DFT results

Task: estimate the r²SCAN result for Al9Pd2Y3 in Immm.
Answer: formation energy per atom -0.67 eV per atom